Task: estimate the PET-OMat-S (machine-learned potential) result for MgScCu2 (P63/mmc).
Answer: cell volume V 134.6 Å³, number of atoms in the cell 8 and volume per atom 16.83 Å³

Task: estimate the r2SCAN result for CsF6GaPb (P312, trigonal).
Answer: unit cell volume (Z = 1) 189.9 Å³

Task: estimate the PBE result for Li4ZrS3O (Cmc21).
Answer: unit-cell volume 638.5 Å³ and number of formula units Z 4

Task: estimate the PET-OMAD-S (machine-learned potential) result for Sn3S (Pmm2).
Answer: cell volume V (4 atoms) 103.2 Å³

Task: estimate the r²SCAN+D3(BJ)-ATM result for Ga3AsSb2 (P3m1).
Answer: unit-cell volume (Z = 2) 317.8 Å³ and volume per atom 26.49 Å³

Task: estimate the r2SCAN result for Ga8BiAs7 (F-43m).
Answer: cell volume 1524 Å³, number of formula units Z 4 and volume per atom 23.81 Å³

Task: estimate the r2SCAN result for Co3La2Rb7 (R-3m, rhombohedral).
Answer: unit cell volume (hexagonal axes, Z = 3) 2179 Å³

Q: What does r2SCAN give for CdSeTeZn (R3m, rhombohedral)?
A: The unit-cell volume (hexagonal axes) is 344.8 Å³, the number of formula units Z is 3 and the volume per atom is 28.74 Å³.

Task: estimate the LDA result for α-cristobalite SiO2 (P41212).
Answer: unit cell volume (12 atoms) 166.4 Å³

Q: What does r2SCAN give for AsMn (P63/mmc, hexagonal)?
A: The unit cell volume is 143.0 Å³, the number of atoms in the cell is 8 and the volume per atom is 17.87 Å³.

Q: What does r2SCAN give for InLa (P4/mmm, tetragonal)?
A: The unit cell volume is 61.28 Å³ and the number of atoms in the cell is 2.

Task: estimate the SevenNet-l3i5 (machine-learned potential) result for Fe4InTi3 (P4/mmm, tetragonal).
Answer: unit cell volume (Z = 1) 107.7 Å³ and volume per atom 13.47 Å³

Q: What does sX-LDA give for In2Ga2AsP2Sb (P2)?
A: The conventional cell volume is 200.0 Å³, the number of atoms in the cell is 8 and the volume per atom is 24.99 Å³.

Q: What does PBEsol give for Sr3ZrHf2O9 (Cmmm)?
A: The unit-cell volume (Z = 2) is 416.1 Å³ and the volume per atom is 13.87 Å³.

Task: estimate the PBEsol result for Pb5Se4Te (R-3m, rhombohedral).
Answer: volume of the unit cell (hexagonal axes) 880.2 Å³ and number of atoms in the cell 30

Task: estimate the SCAN+rVV10 result for As3Ga2In2P (C2, monoclinic).
Answer: cell volume V 391.5 Å³ and number of formula units Z 2

Q: What does HSE12s give for CZr2 (P-3m1, trigonal)?
A: The volume of the conventional unit cell is 51.94 Å³ and the number of atoms in the cell is 3.

Q: What does PBEsol give for BrIIn2 (Amm2, orthorhombic)?
A: The volume of the conventional unit cell is 258.8 Å³ and the number of atoms in the cell is 8.

Task: estimate the PBE result for KMgSb (P4/nmm, tetragonal).
Answer: unit cell volume 195.4 Å³, number of formula units Z 2 and volume per atom 32.56 Å³

Task: estimate the PBEsol result for N5TaY4 (I4, tetragonal).
Answer: volume of the unit cell 266.7 Å³ and number of atoms in the cell 20

Q: What does r2SCAN give for A15 SnZr3?
A: The cell volume V (Z = 2) is 178.9 Å³.

Q: What does r2SCAN give for Sc8Ni6InSn (P2/m)?
A: The volume of the unit cell is 276.3 Å³, the number of atoms in the cell is 16 and the volume per atom is 17.27 Å³.

Q: What does r2SCAN give for BN4Sc2Y (I4/mmm, tetragonal)?
A: The unit-cell volume is 185.1 Å³ and the number of atoms in the cell is 16.

Q: What does PBEsol give for alpha-AlC2Ti3?
A: The unit cell volume (Z = 2) is 149.2 Å³.